Pt2Ge3 (platinum germanide) (space group Pnma) by r2SCAN+SOC (remark: The undoped crystal's own electrons and holes change the coefficient by 10 μV/K or more up to 10²¹ per cm³ at 300 K, up to 10²¹ at 600 K and up to 10²¹ at 900 K, and the second set's often at heavier doping and lower temperature too. Those values, of which some even have their sign reversed, hang on the overlap, and on giving electrons and holes the same relaxation time) -> Seebeck coefficient α at 300 K without doping -3 μV/K, Seebeck coefficient α at 600 K without doping -5 μV/K, Seebeck coefficient α at 900 K without doping -5 μV/K
C10H24CdCl2N4S2 (space group P-1) by r2SCAN+rVV10 -> N 2p electron count per atom (filled states) 3.8, centroid of the occupied N 2p PDOS (E_VBM = 0) -5.53 eV, H 1s electron count per atom (filled states) 0.6, centroid of the occupied H 1s PDOS (E_VBM = 0) -5.05 eV, Cd 4d electron count per atom (filled states) 10, centroid of the occupied Cd 4d PDOS (E_VBM = 0) -6.97 eV
CuO4S (space group P2_1/m), 2D sheet, 1L by r2SCAN+D4 (remark: not the ground state) -> cleaving energy 0.26 J/m²
LaYTe3 (lanthanum yttrium telluride) (space group Cmcm), Zr substituting for La by r2SCAN+rVV10 with HSE06 band edges -> (+/0) thermodynamic transition level above the valence band edge 0.55 eV, donor ionization energy (+/0) 0.02 eV
hexagonal Cs2F6GaNa by DFT (r2SCAN) -> F 2p electron count per atom (filled states) 5.7, centroid of the occupied F 2p PDOS (E_VBM = 0) -0.90 eV
CuGeIrS4 (space group Imma) by DFT (r2SCAN) -> mean Bader charge on copper atoms 0.57 e, mean Bader charge on germanium atoms 1.35 e, mean Bader charge on iridium atoms 0.64 e, mean Bader charge on sulfur atoms -0.64 e
GaAl4P5 (gallium aluminum phosphide) (space group Imm2) by DFT (r2SCAN) (remark: without LO-TO splitting) -> highest phonon wavenumber at q = 0 (without LO–TO splitting) 455 1/cm
CdGe2P4Zn (space group I-4), Zn-site vacancy by r2SCAN with HSE06 band edges (remark: further charges may be stable) -> zero-phonon transition energy for electron capture by the q = +1 defect 1.39 eV, relaxation energy for electron capture in charge state +1 0.18 eV, average phonon energy for electron capture in charge state +1 28 meV, lower bound on the HR factor for electron capture at charge +1 6.6, classical ΔEb for nonradiative electron capture at charge +1 1.99 eV, PL peak position for radiative electron capture by the +1 charge state 1.21 eV
BaAu2BiSb (space group P4/nmm) by SOGGA -> average DOS within approximately ±0.2 eV of the Fermi level 0.393 states/eV per atom
PtCo5Al6 (space group Cmmm) by DFT (r2SCAN) -> magnetization M 0.20 μB per atom
Ir2RhNiAl4 (space group P4mm), neutral Al vacancy (next to 6 Al, 4 Ir and 4 Ni), 32-atom cell by DFT-PBEsol -> average DOS within approximately ±0.4 eV of the Fermi level 0.290 states/eV per atom
GaAlSb2 (space group P-4m2), Al on Ga's site, in the growth that favours it most by r2SCAN+rVV10 with HSE06 band edges -> formation energy for EF in the middle of the band gap 0.01 eV
InAlSb2 (indium aluminum antimonide) (space group I-42d), interstitial H by r2SCAN+rVV10 with HSE06 band edges -> (+/−) thermodynamic transition level above the valence band edge 0.51 eV, (+/−) thermodynamic transition level below the conduction band edge 0.82 eV
NaAgFeBr5 (sodium silver iron bromide) (space group C2/c) by r2SCAN+U+rVV10 -> separation of the two highest valence bands in the VBM spin channel 0.05 eV
AgCu2SbSe4 (space group I-42m) by DFT (r2SCAN) -> Sb 5p electron count per atom (filled states) 2.6, Se 4p electron count per atom (filled states) 4.7, centre of gravity of the occupied Se 4p states with respect to the Fermi energy -3.69 eV
Sr4Sn4O11 (strontium tin oxide) (space group P1), electrons in the conduction band by r2SCAN+SOC -> highest power factor normalised by the relaxation time at 300 K with a Seebeck coefficient of magnitude no less than 100 microvolts per K 13 ×10¹⁰ W/(m K² s)
RbTlI2 (rubidium thallium iodide) (space group R-3m) by r2SCAN+rVV10 -> E(VB) − E(VB−1) 0.52 eV
LaMnInTe3 (space group Pnma) by r2SCAN+rVV10 -> theoretical smallest direct gap 1.36 eV, theoretical fundamental gap including spin–orbit effects 1.22 eV
Fe-Pd-Bi compound Fe2Pd8Bi (space group C2/m) by DFT (r2SCAN) -> C46 3.0 GPa
NbMoS4 (space group R3m) by rev-vdW-DF2 -> atomic volume 18.4 A^3/atom
CuCdAlS3 (copper cadmium aluminum sulfide) (space group Cm) by PET-MAD-S 1.6 (machine-learned potential) -> atomic volume 20.4 A^3/atom
Zn2MoO4(TeO3) (space group P21), (101) surface, ending in O over OTe, MoO, 2 O, ZnO2 and Zn, from the bulk band edges by hybrid DFT (HSE06) -> CBM depth below vacuum 3.63 eV
film of a-CaO on silicon by dielectric-dependent PBE0 (remark: a learned potential made the glass; this method failed its lab check) -> theoretical insulator band gap 4.768 eV
V-Co-Al compound V12CoAl3 (space group Pmmm), (010) face, terminated by V over V4CoAl by DFT (r2SCAN) -> vacuum work function 4.17 eV